Computed values

Within r2SCAN+SOC, electrons in CuSnIrS4 (space group Imma) (remark: The undoped crystal's own electrons and holes change the coefficient by 10 μV/K or more up to 10¹⁸ per cm³ at 900 K, and the second set's often at heavier doping and lower temperature too. Those values hang on the gap, and on giving electrons and holes the same relaxation time. r2SCAN usually makes a gap too narrow. HSE06 gives these bands a gap of 1.54 eV) is found to have a peak relaxation-time-normalized power factor at 300 K of 10 ×10¹⁰ W/(m K² s), a peak relaxation-time-normalized power factor at 600 K of 32 ×10¹⁰ W/(m K² s) and a peak relaxation-time-normalized power factor at 900 K of 53 ×10¹⁰ W/(m K² s). Ba₂Sr₄Ca₃ (space group C2/m) was studied in r2SCAN, where its cohesive energy equals 1.91 eV per atom and its ρ equals 2.58 g cm⁻³.